First-principles data

Calculations on CoLa8BaSi6O26 (P1, triclinic) with r²SCAN+U yield a width of the fully spin-polarized energy window below the VBM of 0.18 eV and a spin splitting between the conduction band edges of 0.84 eV.
Calculations on Mn2NaH2Si3BO11 (P-1, triclinic) with r²SCAN+U yield a width of the fully spin-polarized energy window below the VBM of 1.79 eV and a spin splitting between the conduction band edges of 0.35 eV.
With r²SCAN+U, we obtain for NpBa2K2O6 (C2/m, monoclinic) a width of the fully spin-polarized energy window below the VBM of 0.14 eV and a spin splitting between the conduction band edges of 0.17 eV.
With r²SCAN+rVV10, we obtain for UBaRb2Se4 (P2/m, monoclinic) a width of the fully spin-polarized energy window below the VBM of 0.94 eV and a spin splitting between the conduction band edges of 0.99 eV.
Calculations on NbEuBa2O6 (C2/c, monoclinic) with DFT (r2SCAN) yield a width of the fully spin-polarized energy window below the VBM of 0.72 eV and a spin splitting between the conduction band edges of 2.44 eV.
With r²SCAN+U, we obtain for CrLi5F8 (Cmmm, orthorhombic) a width of the fully spin-polarized energy window below the VBM of 2.13 eV and a spin splitting between the conduction band edges of 0.67 eV.
Calculations on Mn4SrO8 (C2/m, monoclinic) with r²SCAN+U yield a width of the fully spin-polarized energy window below the VBM of 1.59 eV and a spin splitting between the conduction band edges of 0.63 eV.
With r²SCAN+rVV10, we obtain for C4H6CuN8 (P2_1/c, monoclinic) a width of the fully spin-polarized energy window below the VBM of 0.19 eV and a spin splitting between the conduction band edges of 2.76 eV.
With r²SCAN+U, we obtain for Mn3Mg2O8 (R-3m, rhombohedral) a width of the fully spin-polarized energy window below the VBM of 0.17 eV and a spin splitting between the conduction band edges of 0.32 eV.
Calculations on C22H34CoN2O20Zn (P-1, triclinic) with r²SCAN+U+rVV10 yield a width of the fully spin-polarized energy window below the VBM of 0.13 eV and a spin splitting between the conduction band edges of 0.00 eV.
Calculations on Rb5Te2Cl2 (Cmce, orthorhombic) with r²SCAN+rVV10 yield a width of the fully spin-polarized energy window below the VBM of 0.66 eV and a spin splitting between the conduction band edges of 1.08 eV.
With DFT (r2SCAN), we obtain for Ba3O6As (Cmc2_1, orthorhombic) a width of the fully spin-polarized energy window below the VBM of 0.45 eV and a spin splitting between the conduction band edges of 3.11 eV.
Calculations on Np2O5 (P2/c, monoclinic) with r²SCAN+U yield a width of the fully spin-polarized energy window below the VBM of 1.05 eV and a spin splitting between the conduction band edges of 0.55 eV.
Calculations on NpIn3Br6 (P2_1/c, monoclinic) with r²SCAN+U yield a width of the fully spin-polarized energy window below the VBM of 0.52 eV and a spin splitting between the conduction band edges of 0.11 eV.
Calculations on TlNpPuO6 (C2/m) with r²SCAN+U yield a width of the fully spin-polarized energy window below the VBM of 0.51 eV and a spin splitting between the conduction band edges of 0.79 eV.
With DFT (r2SCAN), we obtain for Ag5Ca2F12 (P-1, triclinic) a width of the fully spin-polarized energy window below the VBM of 0.17 eV and a spin splitting between the conduction band edges of 0.01 eV.